{"compound": "RuGa15Ge4Sb8Te4", "space_group": "Cm, no. 8", "method": "r²SCAN+rVV10", "volume of the unit cell [Å³]": 1733, "number of formula units Z": 2}